Formula, Symmetry, Case, Theory, Remark, Result, expt.
rhombohedral Al2O3(11-20) surface, #160, 6.0-Å-thick slab, PBEsol, -, surface energy 1.22 J m⁻², Al2O3 (phase not stated): mean surface energy 0.905 J/m² (face)
LiSrSb, Pnma, -, HSE06, -, calculated Eg 1.20 eV, -
ReNBr3, P-1, -, r²SCAN+rVV10, -, shear modulus G 9 GPa; Young's modulus 23 GPa, -
orthorhombic Lu3GaZr2F20, #31, -, r2SCAN, -, total magnetic moment per atom 0.00 Bohr magnetons per atom, -
tetragonal PbHg2F6, #139, -, HSE06, -, calculated Eg 2.58 eV, -
Cs2ZnSn, I4/m, -, r2SCAN, -, mass density 3.91 g/cm³; energy relative to competing phases 55 meV/atom; cohesion energy 1.73 eV per atom, -
trigonal Sc2Ge2S5, #164, "Br_S center (next to 3 Ge and 3 Sc), 1 of 20 replaced", LDA, doubtful: it includes the strain energy of another functional's geometry, substitutional energy 1.14 eV, -
BaCd3F8, Pm-3m, -, LDA, -, electron effective mass 0.41 m_e, -
cubic perovskite CsMgF3, -, -, r2SCAN, -, ε_inf 2.37; lowest zone-center optical phonon frequency 158 1/cm; maximum phonon frequency ω_max at Γ (with NAC) 436 1/cm, -
rhombohedral Fe3Co3RhAs, #166, -, r2SCAN, -, mass density 8.83 g/cm³; energy relative to competing phases 175 meV/atom; cohesion energy 4.69 eV per atom; DOS at EF 0.46 per eV per atom, -
orthorhombic La2NiAu, #51, -, r2SCAN, -, total magnetic moment per atom 0.00 Bohr magnetons per atom, -
rock salt SrO, #225, -, GW (G0W0 from PBE), -, calculated lowest direct bandgap 5.002 eV, "smallest direct gap 5.79 eV (NaCl type, single crystal, 2 K, direct gap at X point)"
monoclinic BaZnB2O5, #5, -, r2SCAN, -, ε_inf 2.91, -
orthorhombic TiCrAs, #62, "double counting: fixed, kelvin: 600", "PBEsol+DMFT at 600 K with a fixed double counting, paramagnetic", -, "Eg (DMFT, paramagnetic) 0.0 eV; m*/m_DFT from DMFT 2.6; DMFT Sommerfeld coefficient per mole of formula units 23.3 mJ/(mol K²); largest dynamically screened local magnetic moment along a single axis in the paramagnetic phase (DMFT) 1.5 μ_B; largest instantaneous local magnetic moment along one axis from DMFT 2.49 μ_B", -
perovskite Sc3AlN, -, -, PBE, -, mass density 3.382 g/cm³; mean NN distance 2.393 angstrom; unit-cell edge length a 4.420 angstrom; ⟨d⟩ from the Al site to its 12 NNs 3.125 angstrom, a = 4.4 Å (cubic)
cubic LaIr, #225, -, PBE, -, formation enthalpy -0.45 eV per atom, -
tetragonal LiPt2In4, #123, -, r2SCAN, -, mass density 10.48 g/cm³; energy relative to competing phases 8 meV/atom; cohesion energy 3.83 eV per atom; DOS at EF 0.28 per eV per atom, -
CaHgPb, P63mc, -, linear response in PBEsol, -, electron-phonon coupling strength 0.33, -
orthorhombic Ba2LaTaO6, #25, -, SevenNet-0 (machine-learned potential), -, mean atomic volume 18.7 Å³ per atom, -
orthorhombic K2TeSe2, #44, -, r2SCAN, -, formation enthalpy -0.95 eV per atom, -
ScNbSnB2, P3m1, -, "a learned potential, quasi-harmonic to first order, on a structure that the potential relaxed and DFT didn't", -, "MLIP-predicted CLTE at room temperature, averaged over the three axes 7.1 ppm/°C; linear thermal expansivity α averaged over 300–1000 K with a machine-learned force field 8.3 ppm/°C; MLIP-predicted mode-averaged Gruneisen parameter at room temperature 1.45; thermal pressure coefficient αK_T at room temperature (MLIP) 3.31 MPa/K; a-axis CTE at room temperature (MLIP) 7.0 ppm/°C; αb (300 K, MLIP) 7.0 ppm/°C", -
cubic CsBaSb, #216, -, r2SCAN, -, formation enthalpy -0.86 eV per atom, -
Ge2STe, R3m, +0.5% biaxial strain in the (0001) plane, rev-vdW-DF2, doubtful, directionally averaged hole effective mass (harmonic mean) 0.222 m_e, -
YPd2Sn, Fm-3m, -, LDA, -, electronic density of states near the Fermi level (within about 0.2 eV) 0.505 states/eV per atom; ⟨vF⟩ 5.066 10⁵ m/s, -
orthorhombic Sc5Sn3, #55, -, r2SCAN, the magnetic order is undecided, largest local moment 0.53 μ_B; saturation magnetisation μ_0M_s 0.14 T; magnitude of the spin polarization at the Fermi level 42 %; energy advantage of parallel spin alignment over the best alternative arrangement 4 meV per magnetic atom, -
tetragonal InGeI5, #85, -, r²SCAN+rVV10, -, mass density 4.82 g/cm³; cohesion energy 2.44 eV per atom, -
hexagonal YNiSi, #187, -, r2SCAN, -, "solar absorptance of a flat surface 38 %; Q_LSP (−ε′/ε″) at 633 nm 0.71; optical reflectivity at a wavelength of 633 nm 66 %; variation of reflectance R with polarisation at 633 nm 9 points; ωp,mid/ωp,max (principal values) 1", -
SnGe4C, I-4m2, -, PET-OMAD-S (machine-learned potential), without LO-TO splitting, highest-frequency Γ mode without LO–TO splitting 491 1/cm, -
orthorhombic TmAu, #63, -, PBEsol, 4f moments left out, total magnetic moment per atom 0.00 Bohr magnetons per atom, -
hexagonal ZrTa2B6, #191, -, r2SCAN, -, mass density 10.11 g/cm³; energy relative to competing phases 38 meV/atom; cohesion energy 7.34 eV per atom; DOS at EF 0.24 per eV per atom, -
monoclinic NaHgSe, #12, -, r2SCAN, -, total magnetic moment per atom 0.00 Bohr magnetons per atom, -
RhVO4, P2/c, -, r2SCAN, -, mass density 6.11 g/cm³; energy relative to competing phases 38 meV/atom; cohesion energy 5.40 eV per atom, -